DFT results

formula; symmetry; system; theory; remark; result
Y6C2NS3; C2/m; -; r2SCAN; -; "daylight transmission at 10 nm thickness 56 %; width of the photon-energy range with hyperbolic dispersion 0.00 eV; absorptive part ε_2 of the interband dielectric function averaged from 800 to 2500 nm 0.32"
F-43m InSb(110) on R-3m KNdTe2(10-14); -; -; r2SCAN+rVV10; -; "work of separation W_sep 0.420 J m⁻²; smallest cross-interface atomic separation 3.00 angstrom; interface dipole barrier 0.595 eV"
Al₃SbTe₃; Amm2, No. 38; -; r2SCAN+rVV10; -; "modulus of rigidity (G) 13 GPa; Young's modulus 34 GPa"
La₄BBr₅; C2/m, No. 12; -; r2SCAN+rVV10; -; E_form -1.67 eV atom⁻¹
HfNbCrN3; C2/m; -; PBEsol; not the ground state; calculated band gap E_g 0.00 eV
monoclinic Ta₂Te₃(20-1)/4H-CdBr₂(0001) [4H polytype]; -; -; r2SCAN+rVV10 with HSE06 band edges; this method failed a lab check: a barrier's change between two metals on one substrate; "electron Schottky barrier 0.858 eV; hole Schottky barrier 3.03 eV"
Mg₅VO₆; C2/m, No. 12; -; r2SCAN+U; -; "B/G ratio 1.32; longitudinal elastic wave velocity (v_l) 9.33 km s⁻¹; shear wave velocity 5.73 km s⁻¹; average speed of sound 6.33 km s⁻¹; Debye temperature θ_D 891 K; minimum lattice thermal conductivity 2.6 W/m·K"
TaO(AsO4); C2/c; neutral O vacancy; r2SCAN; -; ΔM_tot per vacancy 0.00 μ_B
Li2HfF6; P-31m; -; r2SCAN; -; "B/G ratio 1.57; longitudinal elastic wave velocity (v_l) 4.88 km s⁻¹; shear wave velocity 2.86 km s⁻¹; average speed of sound 3.17 km s⁻¹; Debye temperature θ_D 427 K; minimum lattice thermal conductivity 1.2 W/m·K"
CuCdAlS₃; Cm, No. 8; holes; HSE06 + spin-orbit coupling; -; "absolute Seebeck coefficient S(T = 900 K) at doping level N = 1e+18 cm⁻³ 696 μV/K; absolute Seebeck coefficient S(T = 900 K) at doping level N = 1e+19 cm⁻³ 497 μV/K; absolute Seebeck coefficient S(T = 900 K) at doping level N = 1e+20 cm⁻³ 299 μV/K; absolute Seebeck coefficient S(T = 900 K) at doping level N = 1e+21 cm⁻³ 110 μV/K"
NdCrGe₃; P6₃/mmc, No. 194; -; r2SCAN; -; "optical reflectivity R at 450 nm 54 %; optical reflectivity R at 550 nm 56 %; optical reflectivity R at 633 nm 54 %; optical reflectivity R at 650 nm 54 %"
BaS₄O₁₃; C2/c, No. 15; -; HSE06; -; calculated band gap E_g 7.05 eV
ordered HgS₀.₅Se₀.₅; I-42d, No. 122; (110) slab, 8.5 Å thick film; PBEsol+D3(BJ); -; E_vac − E_VBM 5.45 eV
SrHfSe₃; P-1, No. 2; -; AM05; doubtful; hole effective mass (harmonic mean over directions) 0.451 mₑ
BaPd₂P₃; P2₁/c, No. 14; -; r2SCAN; -; "mean atoms-in-molecules (AIM) charge on Ba 1.44 e; mean atoms-in-molecules (AIM) charge on Pd -0.22 e; mean atoms-in-molecules (AIM) charge on P -0.34 e"
GaSiBO5; P21/c; -; r2SCAN+rVV10; -; E_form -2.58 eV atom⁻¹